{"formula": "HfZrO4", "sg": "Cmmm", "case": "(110) surface, ending in O over Hf, from the bulk band edges", "xc": "DFT-HSE06", "CBM depth below vacuum [eV]": 3.40}
{"formula": "ScTaCo2Bi2(110) surface", "sg": "No. 31", "case": "d_slab = 7.7 Å", "xc": "r2SCAN+rVV10", "CBM depth below vacuum [eV]": 3.72}
{"formula": "Sr5As2OS", "sg": "P4/mmm", "case": "(110) surface, ending in half a plane of Sr over Sr3As2OS, from the bulk band edges", "xc": "r2SCAN+rVV10", "CBM depth below vacuum [eV]": 0.97}
{"formula": "HfTi2SiC4(11-20) surface", "sg": "No. 156", "case": "d_slab = 8.4 Å", "xc": "HISS", "CBM depth below vacuum [eV]": 2.68}